PBEsol gives V2Hf2C3N (Pmmm) a unit cell volume (Z = 1) of 84.47 Å³.